Computed values

KAuSe2O8 (space group P-1) by MACE-MPA-0 (machine-learned potential) → cell volume 234.4 Å³, number of atoms in the cell 12
AgPtCuAl (space group Pmmm) by EAM (force field) (remark: doubtful: it relaxed to a cell whose proportions differ from the given one's by over 8%) → unit cell volume (Z = 1) 58.49 Å³
ZrAuAl (space group P-6m2) by r2SCAN meta-GGA → volume of the unit cell 55.38 Å³, number of formula units Z 1
TiMo3S8 (space group Imm2) by GFN1-xTB (tight binding) (remark: doubtful: it relaxed to a cell whose proportions differ from the given one's by over 8%) → cell volume V 426.9 Å³, number of formula units Z 2, volume per atom 17.79 Å³
Ba2MgCd3Sb4 (space group C222) by r2SCAN meta-GGA → unit cell volume 622.6 Å³, number of atoms in the cell 20
Li2Co3FeO8 (space group R-3m) by r2SCAN meta-GGA → unit cell volume (hexagonal axes) 378.4 Å³, number of formula units Z 3, volume per atom 9.010 Å³
BaSr4La4 (space group I4/mmm) by HSE12s → volume of the unit cell (18 atoms) 865.3 Å³
CuH (space group P63mc) by r2SCAN meta-GGA → unit cell volume 31.48 Å³, number of formula units Z 2, volume per atom 7.870 Å³
NbOF (space group P4/mmm) by r2SCAN meta-GGA → cell volume V 1098 Å³, number of formula units Z 24
GaO (space group Imm2) by DFT-LDA → volume of the unit cell (Z = 4) 120.8 Å³, volume per atom 15.10 Å³
Ta5Ni (space group C2/m) by HSE12s → unit-cell volume (Z = 2) 202.5 Å³
InGaAlN3 (space group Imm2) by DFT (PBEsol) → cell volume V (Z = 2) 147.6 Å³
Sc2HfIr2 (space group P-3m1) by MACE-MPA-0 (machine-learned potential) → unit cell volume 100.2 Å³, number of atoms in the cell 5
MgZrSb (space group P4/nmm) by DFT (PBE) → conventional cell volume 141.1 Å³, number of atoms in the cell 6, volume per atom 23.51 Å³
skutterudite RhSb3 by optB86b-vdW → volume of the conventional unit cell (Z = 8) 810.2 Å³
Ni (space group Fm-3m) by DFT-LDA → cell volume V 40.15 Å³, number of atoms in the cell 4, volume per atom 10.04 Å³
CsLaS2 (space group P63/mmc) by HISS → unit cell volume 259.5 Å³, number of formula units Z 2
AlCu (space group P4/mmm) by DFT (PBE) → conventional cell volume (2 atoms) 27.11 Å³
CsCdInTe3 (space group C2/c) by DFT-LDA (remark: it relaxed far from the starting structure) → volume of the conventional unit cell (96 atoms) 3624 Å³
LaAgSe2O8 (space group P-3m1) by r2SCAN meta-GGA → unit-cell volume 198.4 Å³, number of atoms in the cell 12
TiSnAs2Se2 (space group Imm2) by optB88-vdW → conventional cell volume 279.8 Å³, number of formula units Z 2
Cd3Zn3S2TeSe3 (space group Pm) by PET-OMAD-S (machine-learned potential) → volume of the conventional unit cell 298.5 Å³, number of formula units Z 1
La2PbSnO6 (space group P4/mmm) by DFT (PBEsol) → cell volume V 151.3 Å³, number of formula units Z 1, volume per atom 15.13 Å³
Mg3Zr3Sc (space group Cmcm) by DFT (PBEsol) → cell volume 628.3 Å³, number of atoms in the cell 28
NiCuAl (space group P3m1) by DFT (PBEsol) → unit cell volume 36.19 Å³, number of formula units Z 1
zinc-blende ScN (space group F-43m) by B1WC → cell volume V 113.6 Å³, number of formula units Z 4
C15H11IO4 (space group P-1) by r2SCAN+rVV10 → unit-cell volume (Z = 2) 659.1 Å³
Ag3ZnO2 (space group P31m) by r2SCAN meta-GGA → cell volume (36 atoms) 510.1 Å³
La2GaAlO6 (space group P4/mmm) by DFT (PBE) → conventional cell volume (10 atoms) 115.4 Å³
NbCu2 (space group P6/mmm) by DFT-LDA → unit cell volume (Z = 1) 38.65 Å³, volume per atom 12.88 Å³
BiCr2O5 (space group P21/c) by r2SCAN meta-GGA → unit cell volume 375.7 Å³, number of formula units Z 4, volume per atom 11.74 Å³
MgHg2Te3 (space group Cmc21) by DFT (PBEsol) → volume of the conventional unit cell (Z = 4) 818.7 Å³, volume per atom 34.11 Å³